Calculated properties

| compound | symmetry | functional | hull distance [meV per atom] | cohesive energy per atom [eV per atom] | density [g/cm^3] | spin-orbit-corrected formation energy per atom [eV per atom] |
|---|---|---|---|---|---|---|
| rhombohedral Sr2YBiO6 | R-3, No. 148 | r2SCAN | 16 | 5.36 | 6.32 | -2.608 |